Simulation summary

Within r²SCAN, TiCuSi [Pnma, orthorhombic] is found to have a volume of the conventional unit cell of 163.1 Å³ and a number of atoms in the cell of 12.
Within PBE+D3(BJ), CaSnF4 [P4/nmm, tetragonal] is found to have a volume of the conventional unit cell of 182.0 Å³ and a number of formula units Z of 2.
Within PBE+D3(BJ), AsAl3B4N8 [Pmm2] is found to have a volume of the conventional unit cell (Z = 1) of 171.5 Å³.
Within r²SCAN, HfSc3Ni2 [Fmm2] is found to have a volume of the conventional unit cell of 448.5 Å³ and a number of formula units Z of 4.